[r²SCAN] triclinic Al3Ga3PAs5 (space group P1), Si-for-As substitution (site 2 of 5), on 1 of 10 sublattice sites: substitutional energy = 2.23 eV
[r²SCAN] hexagonal Co6ZrGe4Si2 (space group P-6m2): DOS within ~0.4 eV of E_F = 0.568 states/eV per atom
[r2SCAN+rVV10] S-As glass (43 at.% As, balance S) (remark: a learned potential made the glass): isochoric specific heat capacity from harmonic phonons at 100 K = 0.278 J/g·K, isochoric specific heat capacity from harmonic phonons at 150 K = 0.356 J/g·K, isochoric specific heat capacity from harmonic phonons at 200 K = 0.403 J/g·K, isochoric specific heat capacity from harmonic phonons at 250 K = 0.431 J/g·K, isochoric specific heat capacity from harmonic phonons at room temperature = 0.448 J/g·K, isochoric specific heat capacity from harmonic phonons at 400 K = 0.467 J/g·K
[r²SCAN] trigonal VZnEu2O2S2 (space group P3m1): density of states at the Fermi level = 0.33 per eV per atom
[r²SCAN] rhombohedral Ti2PSe (space group R3m): optical dielectric constant (real part, 633 nm) = -0.72, imaginary part of the dielectric constant at a wavelength of 633 nm = 13
[HSE06] trigonal AlGa5As2Sb4 (space group P3m1), constrained to the Ga5AlP2Sb4 lattice: minimum optical phonon frequency ω_min at the Γ point (imaginary modes negative) = 32.60 1/cm
[r2SCAN+D3(BJ)] rhombohedral Sc4Ba3O9 (space group R-3) (remark: doubtful: the cell's symmetry or starting geometry may have kept it from a lower structure): directional harmonic mean hole mass ⟨1/m_h*⟩⁻¹ = 1.249 m0
[r2SCAN + SOC] monoclinic Fe2SbAs3 (space group Pm): total spin magnetisation (μ₀M_spin) = 0.11 T
[PBEsol+DMFT] cubic FeAlSr2O6 (space group Fm-3m) (remark: not the ground state): highest long-lived on-site d-electron moment in the paramagnetic (PM) phase = 2.876 μB, maximum instantaneous local moment of a d shell = 3.137 μB
[HSE12] tetragonal NiPt2Pd2Fe3 (space group I4mm), 1:1 superlattice: computed VBM–CBM gap = 0.00 eV
[r2SCAN with HSE06 band edges] Hf3W/a-ZrO2 (remark: a learned potential made the glass; doubtful): hole injection barrier = 4.171 eV
[r²SCAN] chalcopyrite AlCuSe2, small electron polaron (remark: no self-trapped carrier was found): trapping energy = 0.00 eV